DFT results

Task: estimate the HSE06 result for orthorhombic SrPdSi2 (space group No. 63).
Answer: near-Fermi-level density of states (DOS, window half-width ≈ 0.2 eV) 0.320 states/eV per atom

Q: What does r2SCAN give for tetragonal K2RaNb2O7 (space group No. 139)?
A: The main component Vzz of the EFG tensor at Nb is -5.06 ×10²¹ V/m², the asymmetry parameter η of the Nb EFG tensor is 0.00, the Nb quadrupolar coupling constant CQ (absolute value) is 39.2 MHz and the highest zero-field quadrupole resonance frequency of the Nb nuclei is 6.53 MHz.

Q: What does r2SCAN give for LaAsO4 (space group I41/a) (at 300 K)?
A: The wavenumber below which modes carry 50% of the heat in a polycrystal with 100 nm grains is 84 cm^-1 and the wavenumber below which modes carry 90% of the heat in a polycrystal with 100 nm grains is 228 cm^-1.

Q: What does GW (G0W0 from r2SCAN) give for rhombohedral MgCdTeSe (space group No. 160)?
A: The calculated band gap Eg is 2.30 eV.

Q: What does r2SCAN give for orthorhombic NaCuUS3 (space group No. 63)?
A: The calculated band gap Eg is 0.39 eV.

Task: estimate the r2SCAN result for tetragonal Cu5ZnAl2 (space group No. 123).
Answer: real relative permittivity (n² − k²) at 633 nm -4.7 and imaginary part of the dielectric function at 633 nm 2.7

Q: What does r2SCAN+D3(BJ) give for monoclinic Au2CS3 (space group No. 11)?
A: The V/N is 20.5 Å^3/atom.

Task: estimate the HSE06 result for Nb3Al2 (space group P4/mbm).
Answer: formation enthalpy -0.38 eV atom⁻¹